First-principles data

| crystal | space group | theory | remark | result |
|---|---|---|---|---|
| La2Au3Al5 | Ibam | r2SCAN | - | total magnetic moment 0.00 μB/formula unit |
| Mn5Si3-type pentavanadium trisilicide | - | PBE | - | total magnetic moment per formula unit 0.78 μB |
| Hf2TiMnAl3 | P6mm | PBEsol | another spin order may be lower | magnetic moment per formula unit 1.11 μB |
| Sn2(PO4)F | P-42_1m | r²SCAN+rVV10 | - | magnetic moment 0.00 μB per formula unit |
| LaRuGe | Pnma | r2SCAN | - | magnetic moment per formula unit 0.00 μB |
| NiSi2 | Fm-3m | LDA | - | net magnetic moment 0.00 μB per formula unit |
| Na2TlTaSe4 | Fmm2 | r2SCAN | - | total magnetic moment 0.00 μB per formula unit |
| NdYSc2O6 | Ibca | r2SCAN | 4f moments left out | magnetic moment per formula unit 0.00 μB |